First-principles data

[DFT-r2SCAN] rhombohedral CdScAsS (space group R3m): volume of the conventional unit cell (hexagonal axes) = 322.5 Å³, number of formula units Z = 3
[DFT-r2SCAN] tetragonal Ti5Mn4Ru (space group P4/mmm): unit cell volume = 139.3 Å³, number of atoms in the cell = 10
[DFT-HSE06] Cs2Rb2BeAsP (space group R3m): cell volume V (hexagonal axes, Z = 3) = 842.2 Å³
[DFT-r2SCAN] triclinic GdSn2TaV8O28 (space group P-1): cell volume = 1334 Å³, number of formula units Z = 2
[DFT-r2SCAN] cubic SrCu3O4 (space group Pm-3n): unit cell volume (Z = 2) = 182.2 Å³, volume per atom = 11.39 Å³
[DFT-HSE06] triclinic Sr2Sb3AsP2 (space group P1): unit cell volume = 229.1 Å³, number of formula units Z = 1, volume per atom = 28.64 Å³
[DFT-r2SCAN] monoclinic Pb2FeSbO6 (space group C2): unit cell volume (40 atoms) = 560.8 Å³
[DFT-PBE] trigonal SnSi2 (space group P-3m1): unit cell volume = 151.5 Å³, number of formula units Z = 2, volume per atom = 25.24 Å³